DFT results

crystal & space group & theory & volume [Å³ per atom] \\
\hline
MnGeI$_4$ & No. 12 & r²SCAN+U+rVV10 & 34.8 \\
Sc$_3$AgGa$_2$ & No. 123 & GGA-PBEsol & 18.6 \\
Ga$_2$OF$_4$ & No. 2 & r²SCAN+rVV10 & 10.6 \\
C$_{29}$H$_{35}$NO$_6$ & No. 1 & r²SCAN+rVV10 & 8.9 \\
CuAl$_3$P$_2$Te$_2$ & No. 115 & vdW-DF-cx & 24.2 \\
Cu2GaAlSe4 & Ama2 & r2SCAN meta-GGA & 21.8 \\
NaSm3GeS7 & P63 & r2SCAN meta-GGA & 21.6 \\
NbCu$_2$ & No. 191 & r²SCAN-L & 13.7 \\
In$_6$TeSe$_2$S$_3$ & No. 156 & rev-vdW-DF2 & 29.2 \\
TiGaSn & No. 1 & r2SCAN meta-GGA & 21.2 \\
LiRhTe2 & R-3m & HSE06 hybrid DFT & 22.8 \\
IrCuAl$_2$ & No. 225 & WC & 13.3 \\